Computed values

FrVTe2 (space group C2/c) by DFT (PBEsol) → net magnetic moment per formula unit 0.50 μB
Cu2InAlTe4 (space group I-42m) by HSE06+D3 → net magnetic moment per formula unit 0.00 μB
PdNi9Al2 (space group P4/mmm) by DFT-LDA → net magnetic moment per formula unit 2.36 μB
SmGa2Al2 (space group I4/mmm) by r2SCAN meta-GGA (remark: 4f moments left out) → net magnetic moment per formula unit 0.00 μB
Fe(OH)2Cl (space group C2/m) by r²SCAN+rVV10 → net magnetic moment per formula unit 0.00 μB
LaCo2Ga5 (space group Immm) by r2SCAN meta-GGA (remark: the magnetic order is undecided) → net magnetic moment per formula unit 0.00 μB
Ti2CuIn (space group P4/mmm) by HSE06 hybrid DFT (remark: doubtful; other calculations of this phase find no net moment) → net magnetic moment per formula unit 2.00 μB
Tl3FeO6 (space group R-3) by HSE06 hybrid DFT → net magnetic moment per formula unit 0.00 μB
FeGeF7 (space group P2_1/c) by r²SCAN+U+rVV10 → net magnetic moment per formula unit 0.00 μB
Mn4FePt3 (space group Pmmm) by vdW-DF2 (remark: another spin order may be lower) → net magnetic moment per formula unit 16.22 μB
infinite-layer LaNiO2 by HSE03 (remark: other calculations of this phase find no net moment) → net magnetic moment per formula unit 0.96 μB
Fe2Co3Pd2 (space group C2/m) by r2SCAN meta-GGA (remark: another spin order may be lower) → net magnetic moment per formula unit 11.98 μB
HfZrTi4Mo2C6 (space group Pm) by r2SCAN meta-GGA (remark: another spin order may be lower) → net magnetic moment per formula unit 3.02 μB
Sr3HoRhO6 (space group R-3c) by r²SCAN+rVV10 (remark: 4f moments left out) → net magnetic moment per formula unit 0.00 μB
BaSO4 (barium sulfate) (space group I4_1/a) by DFT (PBE) → net magnetic moment per formula unit 0.00 μB
Ca4NiHf3O12 (space group P-1) by r²SCAN+U → net magnetic moment per formula unit 0.00 μB